Simulation summary

compound	symmetry	theory	remark	result
FePtPdNi	Pmmm	PET-OMat-S (machine-learned potential)	-	unit cell volume 54.36 Å³; number of atoms in the cell 4
half-Heusler NbFeBi	F-43m	DFT-PBEsol	-	cell volume V (12 atoms) 216.7 Å³
CaZnSeTe	R3m	DFT (r2SCAN)	-	volume of the unit cell (hexagonal axes, Z = 3) 379.2 Å³; volume per atom 31.60 Å³
BaRuGe3	I4mm	DFT (r2SCAN)	-	volume of the conventional unit cell 214.4 Å³; number of atoms in the cell 10
Ti2Mo3Si4	Pnma	DFT (r2SCAN)	-	unit cell volume (Z = 4) 526.0 Å³; volume per atom 14.61 Å³
TaRhGe	F-43m	DFT (LDA)	-	cell volume 202.3 Å³; number of formula units Z 4
RhCu3	Cmmm	rSCAN	-	conventional cell volume (8 atoms) 97.53 Å³
Ge2Si	P3m1	DFT-PBEsol	-	volume of the conventional unit cell (Z = 4) 263.2 Å³; volume per atom 21.93 Å³
Y2Zr2S7	C2/m	hybrid DFT (HSE06)	-	volume of the unit cell (22 atoms) 627.2 Å³
Fe6SiGe2	P-62m	HSE12	doubtful: it relaxed to a cell whose proportions differ from the given one's by over 8%	volume of the conventional unit cell 121.0 Å³; number of atoms in the cell 9
ScAg2Si2	I4/mmm	DFT-PBEsol	-	unit-cell volume 169.9 Å³; number of atoms in the cell 10
Na2SnBrI3	I4mm	DFT (r2SCAN)	-	unit-cell volume 609.6 Å³; number of atoms in the cell 14